| formula | symmetry | method | result |
|---|---|---|---|
| LiAg3Ge2O6 | P21 | HSE06 | unit cell volume (24 atoms) 328.4 Å³ |
| AlN2Sc | R-3m, #166 | r2SCAN | cell volume V (hexagonal axes) 235.6 Å³; number of formula units Z 6; volume per atom 9.816 Å³ |
| As2Ga3Sb | I-4m2, #119 | r2SCAN | volume of the conventional unit cell 296.8 Å³; number of atoms in the cell 12 |
| ordered MgPbSe0.5Te1.5 | Fmm2, #42 | PBEsol | conventional cell volume (32 atoms) 1197 Å³ |